DFT results

Q: What does PBEsol give for wurtzite ZnS?
A: The energy relative to the P3m1 structure is 1.57 meV/atom.